Computed values

[DFT-PBEsol] B2 GdAl (Pm-3m, cubic): unit-cell volume (2 atoms) = 45.96 Å³, volume per atom = 22.98 Å³
[vdW-DF-cx] Au3PS4 (P-43m, cubic): conventional cell volume (Z = 1) = 169.7 Å³, volume per atom = 21.21 Å³